compound; symmetry; theory; result
Ag2 Be1 Se4 Si1; #7; r2SCAN+rVV10; conventional cell volume (Z = 2) 354.1 Å³
Sb2 Sn1 Te4; #166; rev-vdW-DF2; "conventional cell volume (hexagonal axes) 684.6 Å³; number of formula units Z 3"
Ge2 N4 Si1; #11; DFT-PBE; "conventional cell volume 167.5 Å³; number of atoms in the cell 14; volume per atom 11.97 Å³"
As8 H1 Ni7 Ti1 Zr7; #6; DFT-r2SCAN; conventional cell volume (Z = 1) 361.7 Å³
Fe2 Ga1 Y2; #10; DFT (LDA); "conventional cell volume 90.13 Å³; number of atoms in the cell 5"
La2Rh3Ge; R-3m; DFT-r2SCAN; "conventional cell volume (hexagonal axes) 341.6 Å³; number of formula units Z 3"
S2 Sc3; #166; DFT-r2SCAN; conventional cell volume (hexagonal axes, 15 atoms) 293.2 Å³
Li3N; Pm-3m; vdW-DF-cx; "conventional cell volume 60.00 Å³; number of atoms in the cell 4"
ordered MgS0.5Te0.5; #122; TPSS; "conventional cell volume 448.9 Å³; number of atoms in the cell 16; volume per atom 28.05 Å³"
Ag1 Cd2 Cu1 Ga2 Se6; #1; DFT (LDA); "conventional cell volume 289.0 Å³; number of atoms in the cell 12"
Mo3 P2 Ru3; #6; DFT-PBEsol; conventional cell volume (8 atoms) 112.3 Å³
Hf1 I6 Li2; #162; r2SCAN+rVV10; "conventional cell volume 296.6 Å³; number of atoms in the cell 9"